r2SCAN meta-GGA gives Mg2IrGe (P63/mmc) a unit-cell volume (8 atoms) of 138.1 Å³.
PET-OMAD-S (machine-learned potential) predicts that BaBi₄Ca₃H₄Mg₄ (I4mm, #107) has a unit-cell volume of 717.0 Å³ and a number of formula units Z of 2.
BLYP predicts that IrPtW₆ (P4/mmm, #123) has a unit-cell volume of 131.2 Å³ and a number of atoms in the cell of 8.
r2SCAN+rVV10 gives As₂CuLa₆ (P6̄2m, #189) a unit-cell volume of 252.0 Å³ and a number of formula units Z of 1.
SevenNet-0 (machine-learned potential) gives Hf₂O₆PbSr (P4mm, #99) a unit-cell volume of 143.7 Å³ and a number of formula units Z of 1.
revTPSS gives Bi₂Nb₄Ni (I4/mcm, #140) a unit-cell volume of 542.1 Å³, a number of atoms in the cell of 28 and a volume per atom of 19.36 Å³.
r2SCAN meta-GGA gives CLa₂N₃Th₂ (R3̄m, #166) a unit-cell volume (hexagonal axes) of 444.2 Å³, a number of formula units Z of 3 and a volume per atom of 18.51 Å³.
AM05 predicts that LiMg3Ge8 (R-3m) has a unit-cell volume (hexagonal axes) of 737.0 Å³ and a number of atoms in the cell of 36.
r2SCAN meta-GGA predicts that GdBiHfO2 (I4mm) has a unit-cell volume (10 atoms) of 179.1 Å³.
r2SCAN+rVV10 gives Se₅Zr₃ (Fddd, #70) a unit-cell volume of 3053 Å³ and a number of formula units Z of 16.
r2SCAN meta-GGA gives Ge₃In₂K₂O₁₂Si (P1, #1) a unit-cell volume (20 atoms) of 262.7 Å³ and a volume per atom of 13.13 Å³.
r2SCAN meta-GGA gives Nb₂S (P4/nmm, #129) a unit-cell volume (6 atoms) of 105.9 Å³.
OFR2 gives CsH₂Pt (Cmcm, #63) a unit-cell volume (Z = 4) of 342.1 Å³.
DFT (PBEsol) predicts that Cu₂Ni₂PdSc (Imm2, #44) has a unit-cell volume of 153.3 Å³, a number of atoms in the cell of 12 and a volume per atom of 12.77 Å³.
r2SCAN meta-GGA gives NbO₅Y₂ (R3̄m, #166) a unit-cell volume (hexagonal axes) of 294.7 Å³ and a number of formula units Z of 3.
r2SCAN meta-GGA predicts that Fe₂Ni₅Pt₂ (C2/m, #12) has a unit-cell volume of 218.3 Å³, a number of atoms in the cell of 18 and a volume per atom of 12.13 Å³.
PET-OMAD-S (machine-learned potential) predicts that V (Im-3m) has a unit-cell volume of 25.88 Å³ and a number of atoms in the cell of 2.
DFT-LDA gives rock-salt NbC (Fm-3m) (remark: doubtful: the pseudopotential, basis or grid may have caused an error) a unit-cell volume of 88.36 Å³ and a number of atoms in the cell of 8.
PBE+D3(BJ) predicts that Sb₂Se₂Te (R3m, #160) has a unit-cell volume (hexagonal axes) of 418.3 Å³, a number of formula units Z of 3 and a volume per atom of 27.89 Å³.
PBE+U predicts that F₆HgK₂Mn (I4/mmm, #139) has a unit-cell volume of 346.6 Å³ and a number of formula units Z of 2.
r2SCAN meta-GGA predicts that Nd₈O₉Se₃ (C2/m, #12) has a unit-cell volume of 1513 Å³ and a number of formula units Z of 4.
r2SCAN+U+rVV10 predicts that Mn₅O₁₂Te₂ (P1̄, #2) has a unit-cell volume (Z = 1) of 243.0 Å³ and a volume per atom of 12.79 Å³.
rev-vdW-DF2 gives Br₂NbTe₂ (P1̄, #2) a unit-cell volume of 301.3 Å³, a number of formula units Z of 2 and a volume per atom of 30.13 Å³.
DFT (PBEsol) predicts that B₂CIr₂La (I4/mmm, #139) has a unit-cell volume (Z = 2) of 154.6 Å³.